Computed values

r²SCAN run on Sr2Cu4Sb3As (P-4m2) finished: calculated band gap with spin-orbit coupling = 0.00 eV
r²SCAN run on HfNiPd6 (P4/mmm) finished: calculated band gap with spin-orbit coupling = 0.00 eV
HSE06 run on Sn3Se3S (Cmcm) finished: calculated band gap with spin-orbit coupling = 0.00 eV
r²SCANh run on Ga24SnGe5O48 (P2/m) finished: calculated band gap with spin-orbit coupling = 4.04 eV, density = 5.73 g/cm³, energy above competing phases = 4 meV/atom
r²SCAN run on CoRh2IrAl4 (R-3m) finished: calculated band gap with spin-orbit coupling = 0.00 eV
r²SCAN run on Au2AgAl (Imm2) finished: calculated band gap with spin-orbit coupling = 0.00 eV
r²SCAN run on Mg4HfPd15 (P4/mmm) finished: calculated band gap with spin-orbit coupling = 0.00 eV
r²SCAN run on NiPt6Si2 (C2/m) finished: calculated band gap with spin-orbit coupling = 0.00 eV